Calculated properties

Sc2ZrTiAg8 in I4/mmm; PET-OMat-S (machine-learned potential); transverse wave speed cT in a polycrystalline solid 2.033 km s⁻¹; Debye temperature from elastic constants 256.5 K
Ba3SrMg4 in Im-3m; PET-OMAD-S (machine-learned potential); transverse wave speed cT in a polycrystalline solid 1.738 km s⁻¹; Debye temperature from elastic constants 170.9 K
La2Co5NiCu4 in Cmmm; PET-OMat-S (machine-learned potential); transverse wave speed cT in a polycrystalline solid 2.406 km s⁻¹; Debye temperature from elastic constants 326.1 K
CaPb2Te2Se in #71; DFT-PBEsol; transverse wave speed cT in a polycrystalline solid 1.906 km s⁻¹; Debye temperature from elastic constants 200.5 K
Mg2Cd2S3Se in #35; GAM; transverse wave speed cT in a polycrystalline solid 2.313 km s⁻¹; Debye temperature from elastic constants 260.7 K
CrFeCo4Al2 in #166; DFT-r2SCAN; transverse wave speed cT in a polycrystalline solid 3.998 km s⁻¹; Debye temperature from elastic constants 589.0 K
Ir10CoNi in I4/mmm; PET-OMat-S (machine-learned potential); transverse wave speed cT in a polycrystalline solid 3.034 km s⁻¹; Debye temperature from elastic constants 416.2 K
MgCdZn2Se2S2 in Cm; DFT-PBEsol; transverse wave speed cT in a polycrystalline solid 2.188 km s⁻¹; Debye temperature from elastic constants 257.4 K
Au3Ni5 in #119; DFT-PBEsol; transverse wave speed cT in a polycrystalline solid 2.083 km s⁻¹; Debye temperature from elastic constants 297.6 K
Sc2GeSe4 in P-1; PET-OMat-S (machine-learned potential); transverse wave speed cT in a polycrystalline solid 2.294 km s⁻¹; Debye temperature from elastic constants 261.4 K
ZrTi3Ag4In4 in P-43m; PET-MAD-S 1.6 (machine-learned potential); transverse wave speed cT in a polycrystalline solid 1.884 km s⁻¹; Debye temperature from elastic constants 227.3 K
HfGeO4 in P21212; DFT-PBEsol; transverse wave speed cT in a polycrystalline solid 3.071 km s⁻¹; Debye temperature from elastic constants 465.7 K